Calculated properties

Crystal  Space group  Theory  Result
YCo(CN)6  P63/mmc  r²SCAN  cell volume V (Z = 2) 618.8 Å³
o-LiBH4  -  r2SCANh  volume of the conventional unit cell (Z = 4) 205.4 Å³; volume per atom 8.560 Å³